Computed values

CdZn3O4 (P-4m2) by WC → unit cell volume 101.8 Å³, number of formula units Z 1, volume per atom 12.72 Å³
LiCa2PO (P4/mmm) by r2SCAN+D3(BJ) → unit cell volume (5 atoms) 84.64 Å³
FeSi4As2P2 (P1) by SevenNet-l3i5 (machine-learned potential) → unit cell volume (9 atoms) 153.7 Å³, volume per atom 17.08 Å³
CuAu-ordered In0.5Ga0.5Sb (P-4m2) by PBEsol → unit cell volume 126.2 Å³, number of atoms in the cell 4, volume per atom 31.56 Å³
Li2ZnF4 (Imma) by r2SCAN → unit cell volume (28 atoms) 288.1 Å³, volume per atom 10.29 Å³
Co9Si4B2 (I-42m) by r2SCAN → unit cell volume (30 atoms) 298.5 Å³, volume per atom 9.950 Å³
In2AsP (P-4m2) by r2SCAN+rVV10 → unit cell volume 107.1 Å³, number of formula units Z 1, volume per atom 26.77 Å³
Sc2NiPtSb2 (P-4m2) by PBEsol → unit cell volume 118.2 Å³, number of atoms in the cell 6
Cr3Si-type triniobium aluminide by r2SCAN → unit cell volume (8 atoms) 139.0 Å³
Rb3NbSe2Te2 (Fmm2) by r2SCAN+rVV10 → unit cell volume (32 atoms) 1244 Å³, volume per atom 38.88 Å³
BaGaH5 (P2_1) by r2SCAN → unit cell volume 196.4 Å³, number of atoms in the cell 14, volume per atom 14.03 Å³
ordered PtS0.75Se1.25 (Cm) by r2SCAN+D3(BJ) → unit cell volume 482.6 Å³, number of atoms in the cell 24
Bi2HgTe3 (P-3m1) by r2SCAN+rVV10 → unit cell volume 406.0 Å³, number of formula units Z 2
diamond-cubic germanium (Fd-3m) by GFN1-xTB (tight binding) → unit cell volume (8 atoms) 195.1 Å³
Ba2ScNbS6 (Fm-3m) by MACE-MPA-0 (machine-learned potential) → unit cell volume (40 atoms) 982.2 Å³
(NS2Cl2)2(S2O3) (P1) by r2SCAN+D3 → unit cell volume 310.7 Å³, number of formula units Z 1
Ga3AsO6 (P-3) by r2SCAN+D4 → unit cell volume 226.8 Å³, number of atoms in the cell 20
NaLaHfZrO6 (I-4) by PBE → unit cell volume 272.7 Å³, number of atoms in the cell 20
MnAl2TiO6 (R3) by HSE06 (remark: not the ground state) → unit cell volume (hexagonal axes) 284.3 Å³, number of atoms in the cell 30, volume per atom 9.478 Å³
nickel ditelluride (P6_3/mmc) by PBE+D3(BJ) → unit cell volume 135.0 Å³, number of atoms in the cell 6, volume per atom 22.50 Å³
CsDyO2 (R-3m) by r2SCAN → unit cell volume (hexagonal axes, 12 atoms) 223.2 Å³
C15H13Br4NO4 (P-1) by r2SCAN+rVV10 → unit cell volume (Z = 2) 865.8 Å³
ordered TiCoCuGa0.5In0.5 (P-4m2) by PET-OMat-S (machine-learned potential) → unit cell volume 110.3 Å³, number of atoms in the cell 8
willemite-II Si3N4 (I-43d) by PET-OMAD-S+D3(BJ) (machine-learned potential) → unit cell volume (Z = 4) 265.5 Å³
W4Ru6NiPt (P1) by r2SCAN → unit cell volume 171.7 Å³, number of formula units Z 1
Fe2Pd5Pt (I4/mmm) by LDA → unit cell volume 218.5 Å³, number of atoms in the cell 16
SrPd2P2 (I4/mmm) by optB88-vdW → unit cell volume (10 atoms) 181.4 Å³, volume per atom 18.14 Å³
MgInCrO4 (Imma) by r2SCAN → unit cell volume 324.0 Å³, number of atoms in the cell 28
PbGe9 (Imm2) by r2SCAN → unit cell volume (Z = 2) 488.2 Å³, volume per atom 24.41 Å³
LuCoSi (Pnma) by r2SCAN → unit cell volume (12 atoms) 188.4 Å³
Al2SiO5 (C2/c) by PBEsol → unit cell volume (32 atoms) 270.7 Å³, volume per atom 8.458 Å³
cubic lanthanum oxide (Ia-3) by rVV10 → unit cell volume 1504 Å³, number of atoms in the cell 80, volume per atom 18.80 Å³